Computed values

At the revPBE level, ordered AlSb0.75As0.25 (R3m) (remark: doubtful: it includes the strain energy of another functional's geometry) shows a formation enthalpy of -0.23 eV atom⁻¹. At the HSE06 hybrid DFT level, LuCsO2 (P6_3/mmc) shows a formation enthalpy of -2.66 eV atom⁻¹. At the r2SCAN meta-GGA level, Be4PtIr4Os (P4/mmm) shows a formation enthalpy of -0.53 eV atom⁻¹. According to DFT (PBE), cesium antimonide (P6_3/m) has a formation enthalpy of -0.37 eV atom⁻¹. At the r2SCAN+U level, Co2Ni2ZnO5 (R-3m) shows a formation enthalpy of -1.30 eV atom⁻¹. According to r2SCAN meta-GGA, Ru4SrKP4 (Cmmm) has a formation enthalpy of -0.89 eV atom⁻¹. According to r2SCAN meta-GGA, UBaO2F4 (P-1) has a formation enthalpy of -3.77 eV atom⁻¹. According to DFT (PBEsol), ScAuGa (P63mc) has a formation enthalpy of -0.78 eV atom⁻¹. At the r2SCAN meta-GGA level, Os7Sc4Ge6 (Im-3m) shows a formation enthalpy of -0.48 eV atom⁻¹. According to PET-OMat-S+D3(BJ) (machine-learned potential), In2GaN3 (Immm) has a formation enthalpy of 0.07 eV atom⁻¹. At the r2SCAN meta-GGA level, Os3Nb2Si (P6_3/mmc) shows a formation enthalpy of -0.25 eV atom⁻¹. According to r2SCAN meta-GGA, KAgO (Cmcm) has a formation enthalpy of -0.78 eV atom⁻¹. At the r2SCAN+rVV10 level, Cs2GeTe2S (C2/m) shows a formation enthalpy of -0.92 eV atom⁻¹. At the r2SCAN meta-GGA level, barium tetraborate (Ama2) shows a formation enthalpy of -2.72 eV atom⁻¹. At the MACE-MPA-0 (machine-learned potential) level, Ni3PtGeSi3 (Pm) shows a formation enthalpy of -0.49 eV atom⁻¹. According to r2SCAN+U, ReVO4 (I4_1md) has a formation enthalpy of -2.10 eV atom⁻¹. At the r2SCAN+rVV10 level, Cs3I3O7 (P1) shows a formation enthalpy of -1.08 eV atom⁻¹. At the DFT (PBE) level, SnCuZr (F-43m) shows a formation enthalpy of -0.30 eV atom⁻¹. At the r2SCAN meta-GGA level, CaSb2 (P4/nmm) shows a formation enthalpy of -0.62 eV atom⁻¹. According to PBE+D3(BJ), a two-dimensional structure of 2H-tantalum disulfide (layer count 1) has a formation enthalpy of -1.08 eV atom⁻¹. At the RPBE level, W2IrAg (Pmm2) (remark: doubtful: it includes the strain energy of another functional's geometry) shows a formation enthalpy of 0.29 eV atom⁻¹. In experiments on KIO3 (monoclinic, P21/m), the formation enthalpy is -508.2 kJ/mol (298 K). According to r2SCAN meta-GGA, potassium iodate (P1) has a formation enthalpy of -0.99 eV atom⁻¹. According to r2SCAN meta-GGA, AlNdBa2O5 (P2_1) has a formation enthalpy of -3.25 eV atom⁻¹. In experiments on BN (phase not stated), the formation enthalpy is -250.5 kJ/mol (298 K). According to rVV10, boron nitride (P-6m2) (WC-type starting geometry) has a formation enthalpy of 1.35 eV atom⁻¹.